Compound  Space group  Method  Unit cell volume [Å³]  Number of formula units Z
SbKr3F11  P-1  r²SCAN+rVV10  488.7  2